We ran r2SCAN on SrZrAs2O8 (C2/m) and found that its unit cell volume is 359.8 Å³ and its number of formula units Z is 2.

When monoclinic SnThTl2S4 (P2/m) is calculated with PBEsol, the unit cell volume is 215.7 Å³, the number of formula units Z is 1 and the volume per atom is 26.96 Å³.

When rhombohedral La2Cs2GeTe2 (R-3m) is calculated with vdW-DF-cx, the unit cell volume (hexagonal axes, 21 atoms) is 932.6 Å³.

When rhombohedral InPt2Ba (R-3m) is calculated with HSEsol+SOC, the unit cell volume (hexagonal axes) is 302.9 Å³, the number of formula units Z is 3 and the volume per atom is 25.24 Å³.

When triclinic Pu3CaCs2O12 (P-1) is calculated with r2SCAN+U, the unit cell volume (Z = 1) is 338.0 Å³ and the volume per atom is 18.78 Å³.

When RbAgHgCl4 (P21/m) is calculated with r2SCAN+rVV10, the unit cell volume is 387.4 Å³ and the number of atoms in the cell is 14.

When rhombohedral Fe3TiO6 (R3) is calculated with PBE, the unit cell volume (hexagonal axes) is 311.8 Å³ and the number of atoms in the cell is 30.

When cubic WV6Si (Pm-3) is calculated with rev-vdW-DF2, the unit cell volume is 107.3 Å³ and the number of atoms in the cell is 8.

We ran LAK on tetragonal InAuCu2 (P4/mmm) and found that its unit cell volume is 65.78 Å³, its number of formula units Z is 1 and its volume per atom is 16.45 Å³.

We ran LDA on rhombohedral TiWN (R3m) and found that its unit cell volume (hexagonal axes) is 105.4 Å³ and its number of atoms in the cell is 9.

When cubic Cu4AuHf (F-43m) is calculated with r2SCAN, the unit cell volume is 326.9 Å³ and the number of formula units Z is 4.

When RbLiAg2Se2 (C2/m) is calculated with HISS+SOC, the unit cell volume (12 atoms) is 396.4 Å³.